Computed values

AuPd₇Te₂ (space group I4/mmm, No. 139) by r²SCAN => unscreened Drude plasma energy 4.38 eV, lowest principal unscreened plasma frequency 3.86 eV, lowest plasmon energy 22.01 eV, localized surface plasmon resonance quality factor −ε_1/ε_2 at 633 nm 0.22, total solar absorptance of an opaque surface 37 %, light transmittance τ_v of a 10 nm layer 24 %
Ga₂SbP (space group I4̄2d, No. 122) by HSE06 with spin–orbit coupling => ratio of a-axis electrical conductivity to relaxation time at 900 K without doping 0.00088 ×10¹⁸ per Ω m s, σ_cc/τ at zero doping and T = 900 K 0.00077 ×10¹⁸ per Ω m s
Mo2GeAs (space group P-6m2) by r²SCAN => net spin moment 0.00 Bohr magnetons per atom
GaCuNi₂ (space group P4/mmm, No. 123) by r²SCAN (remark: metallic, and in good metals electrons carry most of the heat) => ratio of bulk modulus to shear modulus 2.32, P-wave velocity V_P 5.70 km/s, transverse speed of sound 2.98 km/s, mean sound speed 3.33 km/s, Debye temperature (Θ_D) 442 K, minimum lattice contribution to the thermal conductivity 1.3 W/m-K
ZnIrCaGe₂ (space group I4̄m2, No. 119) by r²SCAN (remark: metallic, and in good metals electrons carry most of the heat) => ratio of bulk modulus to shear modulus 2.60, P-wave velocity V_P 4.29 km/s, transverse speed of sound 2.16 km/s, mean sound speed 2.42 km/s, Debye temperature (Θ_D) 275 K, minimum lattice contribution to the thermal conductivity 0.69 W/m-K
SnZn₂GeN₄ (space group I4̄, No. 82), neutral point defect V_N, N-rich by r²SCAN => E_f (unrelaxed) 2.02 eV
amorphous aluminum silicon lanthanum oxide (Si/(Al+Si+La) = 0.22, La/(Al+Si+La) = 0.19) by r2SCAN+rVV10 (remark: a learned potential made the glass; this method failed its lab check; its conductivities tend to be low) => AF thermal conductivity at 600 K 1.10 W/m-K
Pt₂YSi (space group Pnma, No. 62) by r²SCAN => electric field gradient V_zz at Y -4.36 ×10²¹ V/m², yttrium electric field gradient (EFG) asymmetry parameter 0.03, electric field gradient V_zz at Si 1.67 ×10²¹ V/m²
ZnZrP₂O₈ (space group I4̄m2, No. 119) by r²SCAN => density 4.58 g/cc, atomisation energy per atom 5.72 eV per atom
NiScSi₃ (space group Cmmm, No. 65) by r²SCAN => average volume per atom 15.1 Å³/atom
NiGe (space group C2/m), (010) surface, ending in NiGe over NiGe by r²SCAN => E_vac − E_F 4.81 eV
samarium bismuthide (space group Fm3̄m, No. 225), holes by r2SCAN with spin–orbit coupling (remark: The undoped crystal's own electrons and holes change the coefficient by 10 μV/K or more up to 10²¹ per cm³ at 300 K, up to 10²¹ at 600 K and up to 10²¹ at 900 K, and the second set's often at heavier doping and lower temperature too. Those values, of which some even have their sign reversed, hang on the overlap, and on giving electrons and holes the same relaxation time. r2SCAN can close a real gap. In the DFT code and without spin-orbit coupling, HSE06 gives these bands no gap) => largest ratio of power factor to scattering time at 300 K 0.020 ×10¹⁰ W/(m K² s), largest ratio of power factor to scattering time at 600 K 0.44 ×10¹⁰ W/(m K² s), largest ratio of power factor to scattering time at 900 K 1.3 ×10¹⁰ W/(m K² s)